{"compound": "tetragonal BaLaS2F", "space_group": "No. 129", "system": "(100) face, film thickness 8.3 Å", "method": "r2SCAN+SOC", "calculated Eg (direct) [eV]": 1.865}
{"compound": "PdPbF6", "space_group": "R-3", "method": "r2SCAN", "calculated Eg (direct) [eV]": 2.293}
{"compound": "orthorhombic CsMg2Ca2As3", "space_group": "No. 47", "method": "HSE06", "calculated Eg (direct) [eV]": 1.817}
{"compound": "Ag2ZnGeSSe3", "space_group": "Cm", "method": "LMBJ", "calculated Eg (direct) [eV]": 1.019}